Computed values

## orthorhombic Pt2AuIn2 (Immm, #71)
r2SCAN meta-GGA results
wavelength (dip in reflectance): 580 nm
reflectance (dip in reflectance): 46 %